DFT results

crystal & symmetry & theory & smallest HSE06 direct gap between the first and second conduction bands near the band edge (up to 5 eV) [eV] \\
\hline
ordered Sc$_{0.5}$Al$_{0.5}$N & Pna2$_{1}$ & HSE06 & 0.30 \\
Ba$_{2}$As$_{2}$O$_{7}$ & Pnma & HSE06 & 0.67 \\